{"compound": "La9AlSn2", "space_group": "No. 123", "system": "In_Sn, 1 in every 4 substituted", "method": "r2SCAN+D3(BJ)-ATM", "substitution energy E_sub [eV]": 0.68}
{"compound": "TaMn3", "space_group": "No. 156", "system": "Mo_Ta (next to 13 Mn and 3 Ta), 1 in every 9 substituted", "method": "r2SCAN", "remark": "not the ground state; doubtful: it includes the strain energy of another functional's geometry", "substitution energy E_sub [eV]": 0.72}
{"compound": "SnSi4C3Ge2", "space_group": "No. 156", "system": "As_C (next to 1 Si), 1 in every 9 substituted", "method": "PET-OMat-S (machine-learned potential)", "substitution energy E_sub [eV]": 0.97}
{"compound": "rock-salt SnSe", "system": "As_Sn, 1 in every 16 substituted", "method": "SCAN+rVV10", "remark": "doubtful: it includes the strain energy of another functional's geometry", "substitution energy E_sub [eV]": 1.07}
{"compound": "ferroelectric LiTaO3", "system": "Ge_O, 1 in every 24 substituted", "method": "HSE06", "substitution energy E_sub [eV]": 9.67}
{"compound": "TaNb2Ru5", "space_group": "No. 55", "system": "Ti_Ta, 1 in every 4 substituted", "method": "r2SCAN", "substitution energy E_sub [eV]": -0.49}
{"compound": "In4NPAs2", "space_group": "Pmm2", "system": "Ge substituting for P, 1 in 4", "method": "MS-PBEl", "remark": "doubtful: it includes the strain energy of another functional's geometry", "substitution energy E_sub [eV]": 1.27}
{"compound": "Ta2GaC MAX phase", "space_group": "P63/mmc", "system": "S substituting for C, 1 in 8", "method": "HSE06", "remark": "doubtful", "substitution energy E_sub [eV]": 2.74}
{"compound": "Sr2MgAu4In3", "space_group": "No. 21", "system": "Pt_Au (site 1 of 3), 1 in every 12 substituted", "method": "PBEsol", "substitution energy E_sub [eV]": -0.27}
{"compound": "BaMgLa2O5", "space_group": "No. 71", "system": "Sr_Ba, 1 in every 5 substituted", "method": "r2SCAN", "substitution energy E_sub [eV]": 0.35}
{"compound": "In7AlAs3Sb5", "space_group": "P3m1", "system": "Sn substituting for Al, 1 in 4", "method": "LDA", "remark": "doubtful: it includes the strain energy of another functional's geometry", "substitution energy E_sub [eV]": 0.73}
{"compound": "Ni2PTe2", "space_group": "No. 194", "system": "Al_Ni, 1 in every 12 substituted", "method": "PET-OMat-S (machine-learned potential)", "remark": "doubtful: it includes the strain energy of another functional's geometry", "substitution energy E_sub [eV]": -0.21}
{"compound": "Sc2InAl3N6", "space_group": "No. 164", "system": "Si_Al (site 2 of 2), 1 in every 12 substituted", "method": "HSE06", "remark": "doubtful: it includes the strain energy of another functional's geometry", "substitution energy E_sub [eV]": 2.47}
{"compound": "TaWMo5", "space_group": "No. 107", "system": "Ti_Mo (site 1 of 5), 1 in every 25 substituted", "method": "HSE06", "substitution energy E_sub [eV]": 0.29}
{"compound": "SnGeSi10", "space_group": "No. 25", "system": "P_Si (site 8 of 10), 1 in every 20 substituted", "method": "HSE06", "remark": "doubtful: it includes the strain energy of another functional's geometry", "substitution energy E_sub [eV]": 0.28}
{"compound": "Ti5Te4", "space_group": "No. 87", "system": "Co_Ti (7-fold site), 1 in every 15 substituted", "method": "r2SCAN", "substitution energy E_sub [eV]": 1.59}